First-principles data

HSE06 gives a neutral Sr vacancy (site 2 of 2) in Sr3ScIn12 (P4/mmm) (32-atom cell, from the pure elements) (remark: doubtful: it includes the strain energy of another functional's geometry) a formation energy E_f of 2.0 eV.
PBEsol gives the point defect V_{Na}^{×} in AgNaO (Cmme, #67) (24 atoms per supercell, pure elements as reference) a formation energy E_f of 2.4 eV.
MACE-MPA-0 (machine-learned potential) gives the point defect Ta_{Ru}^{×} (14-fold site) in Ru3Si2Ta (P4/mmm, #123) (24 atoms per supercell, pure elements as reference) a formation energy E_f of 1.5 eV.
r2SCAN gives a neutral Ge vacancy (site 2 of 2) in Mg2Ge (P31m) (27-atom cell, Ge-rich) a formation energy E_f of 1.7 eV.
r2SCAN predicts that a neutral Sr vacancy in SrAuZn3 (I4mm) (25-atom cell, from the pure elements) has a formation energy E_f of 3.2 eV.
LDA predicts that the point defect V_{Hg}^{×} in Br4HgNa2 (Cmmm, #65) (28 atoms per supercell, pure elements as reference) (remark: doubtful: it includes the strain energy of another functional's geometry) has a formation energy E_f of 3.5 eV.
PET-OMat-S+D3(BJ) (machine-learned potential) gives the point defect Cd_{Te}^{×} in wurtzite CdTe (P63mc, #186) (36-site supercell, μ_Te at the Te-rich limit) a formation energy E_f of 3.6 eV.
r2SCAN gives the point defect v_{W}^{×} in V3W (Fm-3m, #225) (32-site supercell, μ_W at the W-rich limit) a formation energy E_f of 3.4 eV.
PBEsol gives a neutral Pt-on-Sn antisite in Ta6PtSn (Pm-3) (32-atom cell, from the pure elements) a formation energy E_f of -1.8 eV.
mBEEF gives the point defect Nb_{Co}^{×} in CoNbO6Sr2 (Fm-3m, #225) (40 atoms per supercell, pure elements as reference) (remark: doubtful: it includes the strain energy of another functional's geometry) a formation energy E_f of -2.0 eV.
PBEsol gives the point defect V_{In}^{×} (site 2 of 2) in In2Li2S6Si (Cc, #9) (44 atoms per supercell, pure elements as reference) a formation energy E_f of 4.0 eV.
SevenNet-0 (machine-learned potential) gives the point defect V_{Ca}^{×} (site 2 of 2) in CaF2 (P-62m, #189) (27-site supercell, μ_F at the F-rich limit) (remark: doubtful: the cells may differ in a second way, such as a distortion that only some of them made, so their differences needn't come from the stated change) a formation energy E_f of 0.7 eV.
PBEsol gives the point defect P_{Ga}^{×} (site 2 of 5) in ordered In0.375Ga0.625P (Cm, #8) (48 atoms per supercell, pure elements as reference) a formation energy E_f of 2.6 eV.
HSE06 predicts that a neutral O vacancy (site 1 of 4) in V3MnO8 (C2) (24-atom cell, from the pure elements) (remark: not the ground state; doubtful: it includes the strain energy of another functional's geometry) has a formation energy E_f of 4.5 eV.
MS0 predicts that a neutral Rb vacancy in RbTlClBr (P4/mmm) (32-atom cell, from the pure elements) (remark: doubtful: it includes the strain energy of another functional's geometry) has a formation energy E_f of 4.5 eV.
r2SCAN+rVV10 gives a neutral Se vacancy (site 3 of 3) in Pt2Se3Te (P2/m) (24-atom cell, from the pure elements) a formation energy E_f of 2.1 eV.
MACE-MPA-0 (machine-learned potential) gives the point defect v_{C}^{×} (site 3 of 4) in C8Ta7V (P-1, #2) (32 atoms per supercell, pure elements as reference) a formation energy E_f of 0.2 eV.
r2SCAN gives the point defect V_{Bi}^{×} in BiNaS2 (R-3m, #166) (Bi-rich chemical potentials) a formation energy E_f of 3.9 eV.
WC gives the point defect O_{i}^{×} in Co5NiSe8 (I-4m2, #119) (28 atoms per supercell, pure elements as reference) (remark: doubtful: it includes the strain energy of another functional's geometry) a formation energy E_f of -0.4 eV.
r2SCAN predicts that a neutral Ir-on-Ti antisite in TiIr5 (Cmmm) (36-atom cell, Ir-rich) (remark: doubtful) has a formation energy E_f of 0.3 eV.
r2SCAN predicts that a neutral Ag vacancy in Ag2MgInF7 (Imma) (site 4c at 0.25 0.25 0.25, Ag-rich) has a formation energy E_f of 0.9 eV.
PET-OMat-S (machine-learned potential) predicts that the point defect V_{P}^{×} in IrMgP (Pnma, #62) (24 atoms per supercell, pure elements as reference) has a formation energy E_f of 0.9 eV.
r2SCAN gives the point defect V_{Al}^{×} in theta-Al2Cu (Al-rich chemical potentials) a formation energy E_f of 1.4 eV.
rev-vdW-DF2 predicts that the point defect V_{S}^{×} (site 1 of 3) in MoS3Te5W3 (P1, #1) (24 atoms per supercell, pure elements as reference) (remark: doubtful: it includes the strain energy of another functional's geometry) has a formation energy E_f of 3.7 eV.
N12 predicts that the point defect Al_{Mg}^{×} (4-fold site) in Al3GaMg2O8 (R3m, #160) (56 atoms per supercell, pure elements as reference) (remark: doubtful: it includes the strain energy of another functional's geometry) has a formation energy E_f of 1.0 eV.
r2SCAN predicts that the point defect V_{Sn}^{×} in Ru3Sn7 (Im-3m, #229) (at (0.16, 0.16, 0.16), Wyckoff 16f, μ_Sn at the Sn-rich limit) has a formation energy E_f of 2.3 eV.
r2SCAN predicts that the point defect v_{W}^{×} in O8V2W (Cm, #8) (W-rich chemical potentials) (remark: ends as another defect, in which one V atom has moved into the empty site) has a formation energy E_f of 13.4 eV.
MS1 gives a neutral H interstitial in Ge3C2 (Imm2) (30-atom cell, Ge-rich) (remark: doubtful: it includes the strain energy of another functional's geometry) a formation energy E_f of 1.4 eV.
r2SCAN gives a neutral Ta vacancy (3-fold site) in Ta3Mo3Al2C4 (P-3m1) (48-atom cell, from the pure elements) a formation energy E_f of 3.1 eV.
PBEsol predicts that the point defect V_{Ga}^{×} (3-fold site) in Al4Ga2N3P3 (Cm, #8) (24 atoms per supercell, pure elements as reference) (remark: doubtful) has a formation energy E_f of 4.4 eV.
r2SCAN predicts that a neutral O vacancy in La3ScO6 (Cmc21) (site 4a at 0 0.46 0.73, O-rich) has a formation energy E_f of 6.7 eV.
PET-OMat-S (machine-learned potential) gives the point defect H_{i}^{×} in HfIn2MgO6 (R3, #146) (40 atoms per supercell, pure elements as reference) a formation energy E_f of 0.5 eV.